First-principles data

Q: What does vdW-DF3-opt1 give for monoclinic Hf4Zr2CO2 [C2/m]?
A: The volume of the conventional unit cell (18 atoms) is 278.3 Å³.

Q: What does SG4 give for PdTeSe [Pmn21]?
A: The cell volume V is 133.5 Å³ and the number of formula units Z is 2.

Q: What does r²SCAN give for Mg2Rh5ZnB2 [P4/mbm]?
A: The unit cell volume is 253.0 Å³, the number of atoms in the cell is 20 and the volume per atom is 12.65 Å³.

Q: What does r2SCAN+D3(BJ) give for triclinic Sr4MgZnAl2In4 [P1]?
A: The unit cell volume is 328.0 Å³ and the number of formula units Z is 1.

Q: What does r²SCAN give for rhombohedral MgS [R3m]?
A: The unit cell volume (hexagonal axes) is 680.7 Å³, the number of atoms in the cell is 30 and the volume per atom is 22.69 Å³.

Task: estimate the PW91 result for 3C-Ag.
Answer: unit-cell volume 71.18 Å³ and number of atoms in the cell 4

Task: estimate the HSE result for tetragonal RuCuCo2Al4 [I4/mmm].
Answer: volume of the unit cell 193.9 Å³ and number of formula units Z 2

Q: What does EAM (force field) give for CuZr [Pm-3m]?
A: The unit cell volume is 33.46 Å³ and the number of formula units Z is 1.